We ran HSE06 on SnCrLiO4 [Imma, orthorhombic] and found that its unit cell volume is 313.0 Å³, its number of formula units Z is 4 and its volume per atom is 11.18 Å³. When β-Ti4Bi2O11 is calculated with r2SCAN, the unit cell volume is 414.8 Å³ and the number of atoms in the cell is 34. We ran r2SCAN+U+rVV10 on VYTlCl6 [P-31c, trigonal] and found that its unit cell volume (18 atoms) is 527.2 Å³ and its volume per atom is 29.29 Å³. When Cu4EuP3 [P4/mmm, tetragonal] is calculated with HSE06, the unit cell volume (Z = 1) is 122.5 Å³. When BaHfPd2Sb2 [P-3m1] is calculated with r2SCAN, the unit cell volume (Z = 1) is 148.2 Å³. We ran rVV10 on NiPTe [P3m1, trigonal] and found that its unit cell volume is 58.36 Å³, its number of formula units Z is 1 and its volume per atom is 19.45 Å³. We ran r2SCAN+rVV10 on As2OS2 [P-1, triclinic] and found that its unit cell volume (Z = 4) is 401.2 Å³. We ran vdW-DF-cx on InYBa2Se5 [Cmc2_1, orthorhombic] and found that its unit cell volume (36 atoms) is 1045 Å³. When GaLaSe3 [C2/m, monoclinic] is calculated with r2SCAN+rVV10, the unit cell volume is 526.2 Å³ and the number of atoms in the cell is 20. We ran MACE-MPA-0 (machine-learned potential) on As [Pm-3m, cubic] and found that its unit cell volume is 20.23 Å³, its number of atoms in the cell is 1 and its volume per atom is 20.23 Å³. We ran r2SCAN on InAlSb2 [R3m] and found that its unit cell volume (hexagonal axes, 12 atoms) is 387.2 Å³. When PaCeO4 [I4_1/amd, tetragonal] is calculated with r2SCAN, the unit cell volume (Z = 4) is 328.8 Å³ and the volume per atom is 13.70 Å³. We ran r2SCAN on ZrPdAuSn [F-43m] and found that its unit cell volume is 301.1 Å³ and its number of atoms in the cell is 16. When Ni2YB2 [C2/c, monoclinic] is calculated with r2SCAN, the unit cell volume is 240.4 Å³ and the number of atoms in the cell is 20. When Sn6Co6Ti [P6/mmm, hexagonal] is calculated with r2SCAN (remark: doubtful), the unit cell volume (13 atoms) is 207.9 Å³. When ordered In0.25Al0.75P0.5As0.5 [R3m, rhombohedral] is calculated with r2SCAN, the unit cell volume (hexagonal axes, 24 atoms) is 551.0 Å³ and the volume per atom is 22.96 Å³. We ran CHGNet 0.3.0 (machine-learned potential) on Hf3SiO8 [C2/m, monoclinic] and found that its unit cell volume (Z = 2) is 273.9 Å³. When HfGeTe4 [Pmn2_1, orthorhombic] is calculated with rev-vdW-DF2, the unit cell volume (Z = 8) is 1554 Å³. We ran WC on stannite ZnCu2SiS4 [I-42m, tetragonal] and found that its unit cell volume is 282.8 Å³ and its number of atoms in the cell is 16. We ran PBEsol on fluorite-type CoSi2 [Fm-3m] and found that its unit cell volume (Z = 4) is 149.8 Å³ and its volume per atom is 12.48 Å³. When Ag2LiSbSe4 [I-4, tetragonal] is calculated with r2SCAN0, the unit cell volume (16 atoms) is 424.0 Å³ and the volume per atom is 26.50 Å³. We ran r2SCAN on Ge4SiC5 [Cm, monoclinic] and found that its unit cell volume is 236.6 Å³, its number of formula units Z is 2 and its volume per atom is 11.83 Å³. We ran r2SCAN on HfMn6Ge6 [Immm] and found that its unit cell volume is 367.4 Å³, its number of formula units Z is 2 and its volume per atom is 14.13 Å³. We ran r2SCAN on Ga3RuNi2Zr3 [P-62m, hexagonal] and found that its unit cell volume is 144.0 Å³ and its number of atoms in the cell is 9.